DFT results

[r²SCAN+SOC] Bi2GeO5 in Cmc21, holes: thermoelectric power at 900 K and a carrier density of 1e+18 cm⁻³ = 795 μV/K, thermoelectric power at 900 K and a carrier density of 1e+19 cm⁻³ = 597 μV/K, thermoelectric power at 900 K and a carrier density of 1e+20 cm⁻³ = 400 μV/K, thermoelectric power at 900 K and a carrier density of 1e+21 cm⁻³ = 210 μV/K
[HSE06+SOC] Ca2BN2H in #62, conduction electrons: thermoelectric power at 900 K and a carrier density of 1e+18 cm⁻³ = -747 μV/K, thermoelectric power at 900 K and a carrier density of 1e+19 cm⁻³ = -549 μV/K, thermoelectric power at 900 K and a carrier density of 1e+20 cm⁻³ = -352 μV/K, thermoelectric power at 900 K and a carrier density of 1e+21 cm⁻³ = -166 μV/K
[r²SCAN+SOC] orthorhombic perovskite BaHfS3, holes in the valence band: thermoelectric power at 900 K and a carrier density of 1e+18 cm⁻³ = 802 μV/K, thermoelectric power at 900 K and a carrier density of 1e+19 cm⁻³ = 608 μV/K, thermoelectric power at 900 K and a carrier density of 1e+20 cm⁻³ = 410 μV/K, thermoelectric power at 900 K and a carrier density of 1e+21 cm⁻³ = 219 μV/K
[r²SCAN+SOC] chalcopyrite-type ZnGeP2, holes in the valence band: thermoelectric power at 900 K and a carrier density of 1e+18 cm⁻³ = 671 μV/K, thermoelectric power at 900 K and a carrier density of 1e+19 cm⁻³ = 474 μV/K, thermoelectric power at 900 K and a carrier density of 1e+20 cm⁻³ = 282 μV/K, thermoelectric power at 900 K and a carrier density of 1e+21 cm⁻³ = 116 μV/K
[HSE06] Rb2NaHoF6 in #87, conduction electrons: thermoelectric power at 900 K and a carrier density of 1e+18 cm⁻³ = -547 μV/K, thermoelectric power at 900 K and a carrier density of 1e+19 cm⁻³ = -350 μV/K, thermoelectric power at 900 K and a carrier density of 1e+20 cm⁻³ = -166 μV/K
[r²SCAN+SOC] Ba2GeAs2 in #14, holes in the valence band (remark: The undoped crystal's own electrons and holes change the coefficient by 10 μV/K or more up to 10¹⁸ per cm³ at 600 K and up to 10¹⁹ at 900 K, and the second set's often at heavier doping and lower temperature too. Those values, of which some even have their sign reversed, hang on the gap, and on giving electrons and holes the same relaxation time. r2SCAN usually makes a gap too narrow. HSE06 gives these bands a gap of 0.91 eV): thermoelectric power at 900 K and a carrier density of 1e+18 cm⁻³ = -124 μV/K, thermoelectric power at 900 K and a carrier density of 1e+19 cm⁻³ = 302 μV/K, thermoelectric power at 900 K and a carrier density of 1e+20 cm⁻³ = 277 μV/K, thermoelectric power at 900 K and a carrier density of 1e+21 cm⁻³ = 110 μV/K
[r²SCAN+SOC] CaBi2Te4 in #166, holes in the valence band (remark: The undoped crystal's own electrons and holes change the coefficient by 10 μV/K or more up to 10¹⁸ per cm³ at 300 K, up to 10¹⁹ at 600 K and up to 10²⁰ at 900 K, and the second set's often at heavier doping and lower temperature too. Those values, of which some even have their sign reversed, hang on the gap, and on giving electrons and holes the same relaxation time. r2SCAN usually makes a gap too narrow. HSE06 gives these bands a gap of 0.16 eV): thermoelectric power at 900 K and a carrier density of 1e+18 cm⁻³ = -47 μV/K, thermoelectric power at 900 K and a carrier density of 1e+20 cm⁻³ = 144 μV/K, thermoelectric power at 900 K and a carrier density of 1e+21 cm⁻³ = 75 μV/K
[r²SCAN+SOC] SrGeO3 in #15, holes in the valence band: thermoelectric power at 900 K and a carrier density of 1e+18 cm⁻³ = 809 μV/K, thermoelectric power at 900 K and a carrier density of 1e+19 cm⁻³ = 611 μV/K, thermoelectric power at 900 K and a carrier density of 1e+20 cm⁻³ = 412 μV/K, thermoelectric power at 900 K and a carrier density of 1e+21 cm⁻³ = 214 μV/K
[r²SCAN+SOC] Ca3Al2As4 in #15, conduction electrons: thermoelectric power at 900 K and a carrier density of 1e+18 cm⁻³ = -705 μV/K, thermoelectric power at 900 K and a carrier density of 1e+19 cm⁻³ = -508 μV/K, thermoelectric power at 900 K and a carrier density of 1e+20 cm⁻³ = -314 μV/K, thermoelectric power at 900 K and a carrier density of 1e+21 cm⁻³ = -146 μV/K
[HSE06+SOC] brannerite-type ZnV2O6, holes in the valence band: thermoelectric power at 900 K and a carrier density of 1e+18 cm⁻³ = 763 μV/K, thermoelectric power at 900 K and a carrier density of 1e+19 cm⁻³ = 565 μV/K, thermoelectric power at 900 K and a carrier density of 1e+20 cm⁻³ = 367 μV/K, thermoelectric power at 900 K and a carrier density of 1e+21 cm⁻³ = 178 μV/K
[HSE06+SOC] MgZn3Se4 in P-43m, holes: thermoelectric power at 900 K and a carrier density of 1e+18 cm⁻³ = 687 μV/K, thermoelectric power at 900 K and a carrier density of 1e+19 cm⁻³ = 490 μV/K, thermoelectric power at 900 K and a carrier density of 1e+20 cm⁻³ = 297 μV/K, thermoelectric power at 900 K and a carrier density of 1e+21 cm⁻³ = 138 μV/K
[HSE06+SOC] NbAs in #109, conduction electrons: thermoelectric power at 900 K and a carrier density of 1e+18 cm⁻³ = -4 μV/K, thermoelectric power at 900 K and a carrier density of 1e+19 cm⁻³ = -7 μV/K, thermoelectric power at 900 K and a carrier density of 1e+20 cm⁻³ = -30 μV/K, thermoelectric power at 900 K and a carrier density of 1e+21 cm⁻³ = -102 μV/K